La2MgCo9 (R3m) by DFT (r2SCAN) => distance to the convex hull 100 meV/atom, cohesive energy (E_coh) 4.28 eV atom⁻¹, density of states at the Fermi level 0.92 per eV per atom, band-structure Sommerfeld coefficient γ_band 25.9 mJ/(mol K²), ρ 7.69 g/cm³
NbMnGaC (P-3m1) by DFT (r2SCAN) => distance to the convex hull 85 meV/atom, cohesive energy (E_coh) 5.38 eV atom⁻¹, density of states at the Fermi level 0.40 per eV per atom, band-structure Sommerfeld coefficient γ_band 3.80 mJ/(mol K²), ρ 7.33 g/cm³
Cr5CoIr6 (Immm) by DFT (r2SCAN) => distance to the convex hull 12 meV/atom, cohesive energy (E_coh) 5.63 eV atom⁻¹, density of states at the Fermi level 0.77 per eV per atom, band-structure Sommerfeld coefficient γ_band 21.7 mJ/(mol K²), ρ 15.2 g/cm³, E_form (SOC) -0.220 eV atom⁻¹
Zr5Au4Al (P4/mmm) by DFT (r2SCAN) => distance to the convex hull 71 meV/atom, cohesive energy (E_coh) 5.10 eV atom⁻¹, density of states at the Fermi level 0.91 per eV per atom, band-structure Sommerfeld coefficient γ_band 21.5 mJ/(mol K²), ρ 10.84 g/cm³
Sc4IrSb (P21/m) by DFT (r2SCAN) => distance to the convex hull 98 meV/atom, cohesive energy (E_coh) 5.08 eV atom⁻¹, density of states at the Fermi level 0.78 per eV per atom, band-structure Sommerfeld coefficient γ_band 11.10 mJ/(mol K²), ρ 6.40 g/cm³, E_form (SOC) -0.784 eV atom⁻¹
CuMn3Sn2S8 (R3m) by DFT (r2SCAN) => distance to the convex hull 57 meV/atom, cohesive energy (E_coh) 3.81 eV atom⁻¹, density of states at the Fermi level 0.34 per eV per atom, band-structure Sommerfeld coefficient γ_band 11.1 mJ/(mol K²), ρ 4.26 g/cm³, E_form (SOC) -0.687 eV atom⁻¹
Y5Mg4Ga (P4/mmm) by DFT (r2SCAN) => distance to the convex hull 24 meV/atom, cohesive energy (E_coh) 3.25 eV atom⁻¹, density of states at the Fermi level 0.72 per eV per atom, band-structure Sommerfeld coefficient γ_band 17.0 mJ/(mol K²), ρ 3.82 g/cm³
BaPd2In2Ga (P4/mmm) by DFT (r2SCAN) => distance to the convex hull 98 meV/atom, cohesive energy (E_coh) 3.56 eV atom⁻¹, density of states at the Fermi level 0.37 per eV per atom, band-structure Sommerfeld coefficient γ_band 5.22 mJ/(mol K²), ρ 7.38 g/cm³
Ag6SeF5 (C2/m) by DFT (r2SCAN) => distance to the convex hull 24 meV/atom, cohesive energy (E_coh) 3.01 eV atom⁻¹, density of states at the Fermi level 0.52 per eV per atom, band-structure Sommerfeld coefficient γ_band 14.6 mJ/(mol K²), ρ 7.41 g/cm³
CaCu5In (I-4m2) by DFT (r2SCAN) => distance to the convex hull 99 meV/atom, cohesive energy (E_coh) 3.50 eV atom⁻¹, density of states at the Fermi level 0.35 per eV per atom, band-structure Sommerfeld coefficient γ_band 5.81 mJ/(mol K²), ρ 7.21 g/cm³
YScPtAu (P4mm) by DFT (r2SCAN) => distance to the convex hull 60 meV/atom, cohesive energy (E_coh) 5.39 eV atom⁻¹, density of states at the Fermi level 0.69 per eV per atom, band-structure Sommerfeld coefficient γ_band 6.48 mJ/(mol K²), ρ 10.77 g/cm³, E_form (SOC) -1.083 eV atom⁻¹
La6Ru2Ga (C2/m) by DFT (r2SCAN) => distance to the convex hull 70 meV/atom, cohesive energy (E_coh) 4.66 eV atom⁻¹, density of states at the Fermi level 0.95 per eV per atom, band-structure Sommerfeld coefficient γ_band 20.16 mJ/(mol K²), ρ 7.23 g/cm³
CaLaCuAl (F-43m) by DFT (r2SCAN) => distance to the convex hull 120 meV/atom, cohesive energy (E_coh) 3.55 eV atom⁻¹, density of states at the Fermi level 0.75 per eV per atom, band-structure Sommerfeld coefficient γ_band 7.08 mJ/(mol K²), ρ 4.41 g/cm³
LaRuP2 (P21/m) by DFT (r2SCAN) => distance to the convex hull 108 meV/atom, cohesive energy (E_coh) 5.40 eV atom⁻¹, density of states at the Fermi level 0.42 per eV per atom, band-structure Sommerfeld coefficient γ_band 3.92 mJ/(mol K²), ρ 6.23 g/cm³
Sr2Ir3AuGe4 (P-4m2) by DFT (r2SCAN) => distance to the convex hull 110 meV/atom, cohesive energy (E_coh) 4.95 eV atom⁻¹, density of states at the Fermi level 0.59 per eV per atom, band-structure Sommerfeld coefficient γ_band 13.8 mJ/(mol K²), ρ 10.6 g/cm³, E_form (SOC) -0.555 eV atom⁻¹
LiRuO2 (Pnnm) by DFT (r2SCAN) => distance to the convex hull 93 meV/atom, cohesive energy (E_coh) 4.81 eV atom⁻¹, density of states at the Fermi level 0.39 per eV per atom, band-structure Sommerfeld coefficient γ_band 3.64 mJ/(mol K²), ρ 6.70 g/cm³